Calculated properties

* InHf2TaO8 (I-42m), start: r²SCAN: GW (G0W0@r2SCAN) theoretical band gap 4.9 eV